## Sr₃P₄ (Fdd2, orthorhombic), temperature: 900, bands: hse06, carriers: holes, doping: 19
r²SCAN's bands fitted to HSE06's (with spin-orbit coupling) results
band gap used in the calculation (HSE06 with spin-orbit coupling): 1.52 eV

## CuGe₂O₅ (I4/mcm, tetragonal)
r²SCAN results
maximum local moment m_max: 0.69 Bohr magnetons
magnetic polarization J: 0.00 T
E(lowest non-FM order) − E(FM): -1 meV per magnetic atom

## Ca₅P₈ (C2/m, monoclinic), +1% biaxial strain in the (001) plane
DSH results
calculated min. direct gap: 2.044 eV

## a-O₀.₆₆₆₇Zr₀.₃₃₃₃, substitutional Ti impurity at the Zr site (Ti_Zr)
HSE results
remark: this method failed its lab check; a learned potential made the glass
standard deviation of the thermodynamic transition level ε(+1/0) with respect to the VBM, over sites: 0.14 eV
standard deviation of the thermodynamic transition level ε(0/-1) with respect to the VBM, over sites: 0.18 eV
standard deviation of the thermodynamic transition level ε(-1/-2) with respect to the VBM, over sites: 0.24 eV

## KPH₂Cl₈ (P1̄, triclinic)
r²SCAN+SOC results
valence-band spin splitting: 0.00 meV
coefficient α of the SOC-induced valence-band spin splitting: 0.00 eV Å
energy separation of the spin-split conduction bands: 0.00 meV
spin-splitting strength α in the conduction band: 0.00 eV Å

## MnCuZn6 (P4/mmm), +2% biaxial strain in the (001) plane
r²SCAN+rVV10 results
remark: doubtful
spin polarization ratio near the Fermi energy: -29.05 %
ΔE vs. the undeformed cell: 3.200 meV atom⁻¹

## ordered Zr₀.₂₅Ti₀.₇₅ (Cmcm, orthorhombic)
r²SCAN results
abs. cross section per particle volume (small sphere in water, 400–700 nm): 12 μm²/μm³
abs. cross section per particle volume (small sphere in water, 700–1350 nm): 3.6 μm²/μm³

## SrCu3 (C2/m), neutral N interstitial, 36-atom cell
r²SCAN+SOC results
density of states within about 0.4 eV of the Fermi energy: 0.409 states/eV per atom

## Au₃ScO₆ (P1̄, triclinic), Au self-interstitial (Auᵢ), in equilibrium with the phases into which the crystal would decompose
r²SCAN with HSE06 band edges results
remark: further charges may be stable
defect formation energy E^f for a mid-gap Fermi level: 3.50 eV

## CaSbO₃ (C2/m, monoclinic), on the lattice of BaSbO3
GGA-PBEsol results
shear modulus (VRH average): 37.93 GPa
Young's modulus (Voigt–Reuss–Hill average): 98.02 GPa
ν_VRH: 0.292
longitudinal wave speed c_L in a polycrystal: 5.284 km s⁻¹
shear sound speed (polycrystalline): 2.863 km s⁻¹

## AuPO4 (I-4)
MACE-MPA-0 (machine-learned potential) results
min. optical phonon freq. at Γ (imag. as negative): 159.6 1/cm

## VWRh₄ (P2/m, monoclinic)
PBEsol+DMFT results
largest long-lived d-shell local moment in the paramagnetic state: 0.235 Bohr magnetons
largest equal-time local magnetic moment of any d shell: 1.845 Bohr magnetons
quasiparticle mass renormalization: 1.176

## ScZrAs₂ (P4/mmm, tetragonal)
r²SCAN results
3d orbital population per Sc atom (occupied states): 1.8
mean energy of the filled scandium 3d states measured from the Fermi level: -3.11 eV
4d orbital population per Zr atom (occupied states): 3.0
4s orbital population per As atom (occupied states): 1.5
mean energy of the filled arsenic 4s states measured from the Fermi level: -11.66 eV
4p orbital population per As atom (occupied states): 3.9

## TiNb₄C₄ (C2, monoclinic)
r²SCAN results
net spin moment: 0.00 μ_B/atom

## Ba₂Pt₆GaSn (C2/m, monoclinic)
r²SCAN results
stiffness coefficient c11: 134 GPa
stiffness coefficient c12: 77.8 GPa
stiffness coefficient c13: 74.8 GPa
stiffness coefficient c22: 151 GPa
stiffness coefficient c23: 69.9 GPa
stiffness coefficient c33: 147 GPa

## HfV₂Mo (Immm, orthorhombic)
r²SCAN results
net spin moment: 0.00 μ_B/atom

## AuSb₃Se₃ (P2₁/m, monoclinic)
r²SCAN+rVV10 results
average QTAIM charge of Au: -0.65 e
average QTAIM charge of Sb: 0.81 e
average QTAIM charge of Se: -0.60 e

## 6H-perovskite Ba₃CaRu₂O₉
r²SCAN results
electron effective mass m_n* (density of states): 13 m_e
CB effective density of states at 300 K: 1.1e+21 per cm³
CB1–CB2 separation within the CBM spin channel: 0.00 eV
effective hole mass: 4.3 m_e
DOS effective mass m*_DOS (holes): 7.0 m_e
effective DOS N_v (T = 300 K): 4.7e+20 per cm³

## NaIn₃F₆ (Fm3̄m, cubic)
r²SCAN results
valence-band separation E_v1 − E_v2: 0.03 eV

## Rb₃BiO₃ (P2₁3, cubic)
r²SCAN results
maximum longitudinal piezoelectric stress coefficient: 0.11 C/m2
largest longitudinal piezoelectric charge coefficient: 5.6 pC/N
largest shear piezoelectric modulus d: 9.6 pC/N
absolute value of the hydrostatic piezoelectric modulus d_h: 0.0 pC/N
largest longitudinal piezoelectric voltage constant: 82.4 mV m/N
highest electromechanical coupling constant K² (thickness mode): 0.6 %

## MnPaAsO₆ (P3̄1c, trigonal)
r²SCAN+U results
convex hull distance ΔE_hull: 198 meV atom⁻¹
D_calc: 6.89 g/cc
formation energy per atom including spin-orbit coupling: -2.423 eV/atom

## MgZrNi2 (Fm-3m), (110) surface, 6.6 Å film
DFT-LDA results
remark: doubtful: it includes the strain energy of another functional's geometry
surface energy: 1.73 J/m2

## RbAuS₃ (C2/c, monoclinic)
r²SCAN+rVV10 results
4p orbital population per Rb atom (occupied states): 6.0
mean energy of the filled rubidium 4p states measured from the valence band edge: -10.58 eV
5d orbital population per Au atom (occupied states): 9.6
mean energy of the filled gold 5d states measured from the valence band edge: -3.15 eV
3p orbital population per S atom (occupied states): 4.4
mean energy of the filled sulfur 3p states measured from the valence band edge: -3.14 eV

## ScSeS (P1̄, triclinic)
r²SCAN results
static k value: 19.4